First-principles data

PET-OMat-S (machine-learned potential) gives FePtAs6 [C2/m] a unit cell volume (32 atoms) of 608.6 Å³. r2SCAN+rVV10 gives Ag2Zn(CO3)2 [R-3] a unit cell volume (hexagonal axes) of 359.7 Å³ and a number of atoms in the cell of 33. optPBE-vdW predicts that MgCdZn2S4 [Cm] has a conventional cell volume of 359.4 Å³ and a number of formula units Z of 2. GGA-PBEsol gives BaAgSbO4 [P-42c] a cell volume V (14 atoms) of 313.6 Å³. WC predicts that Ca4Cl5F3 [Pm] has a cell volume of 224.0 Å³ and a number of formula units Z of 1. r2SCAN+rVV10 predicts that Ni3CrO4(SO4)2 [P-1] has a cell volume (36 atoms) of 384.5 Å³. r2SCAN+rVV10 gives AgBi2GaO5 [P21] a volume of the conventional unit cell of 1071 Å³ and a number of formula units Z of 8. r2SCAN+U gives Cu4Mn3O8 [I4/mmm] a conventional cell volume of 385.8 Å³ and a number of formula units Z of 2. GGA-PBEsol predicts that IrNi3Ge2Si2 [Pm] has a volume of the conventional unit cell (Z = 1) of 105.0 Å³ and a volume per atom of 13.12 Å³. PET-OMAD-S+D3(BJ) (machine-learned potential) gives C3H9ClGe [P21/m] a conventional cell volume of 289.9 Å³ and a number of formula units Z of 2. GGA-PBEsol predicts that ordered AlP0.4Sb0.6 [Imm2] has a unit cell volume of 507.6 Å³, a number of atoms in the cell of 20 and a volume per atom of 25.38 Å³. PET-OMAD-S+D3(BJ) (machine-learned potential) predicts that Al2SeS [R3m] has a unit cell volume (hexagonal axes) of 262.0 Å³ and a number of formula units Z of 3. r²SCAN gives SrSc8In23 [P4/mmm] a cell volume of 743.7 Å³ and a number of formula units Z of 1. r²SCAN gives Pd3Cu4Au2 [C2/m] a volume of the unit cell of 252.2 Å³ and a number of formula units Z of 2. r²SCAN gives Mg2GaAl9 [P4/mmm] a conventional cell volume of 203.0 Å³ and a number of atoms in the cell of 12. r2SCAN+rVV10 gives C14H17N5O [P-1] a conventional cell volume (74 atoms) of 642.3 Å³. optB86b-vdW gives CaP [P-6m2] a conventional cell volume (4 atoms) of 94.86 Å³. r2SCAN+U predicts that Ba4La2Fe3GaO12F2 [P4mm] has a cell volume V of 339.4 Å³ and a number of atoms in the cell of 24. PET-OMat-S (machine-learned potential) gives TaAl2W3 [P4/mmm] a unit cell volume (6 atoms) of 96.53 Å³ and a volume per atom of 16.09 Å³. SCAN+rVV10 gives PuB12 [Fm-3m] a conventional cell volume of 409.4 Å³ and a number of formula units Z of 4. GGA-PBEsol gives Ge3Si3N8 [Pm] a unit cell volume of 159.5 Å³, a number of formula units Z of 1 and a volume per atom of 11.39 Å³. SevenNet-0+D3(BJ) (machine-learned potential) gives Sn4SiGe3 [Cm] a volume of the conventional unit cell of 454.4 Å³ and a number of formula units Z of 2. r²SCAN predicts that La3CuSiS7 [P63] has a conventional cell volume (Z = 2) of 543.1 Å³. MACE-MPA-0 (machine-learned potential) gives LaScIn2O6 [R32] a unit-cell volume (hexagonal axes) of 412.8 Å³ and a number of formula units Z of 3.